Calculated properties

When La5AlSi2O13 in Pm, monoclinic is calculated with r2SCAN meta-GGA, the net moment is 0.00 μB per atom.